Formula  Space group  Method  Result
HoIr2  Fd-3m  GGA-PBEsol  conventional cell volume 416.4 Å³; number of formula units Z 8; volume per atom 17.35 Å³
Ca2Y7As6  P-3m1  r²SCAN  unit cell volume 429.3 Å³; number of formula units Z 1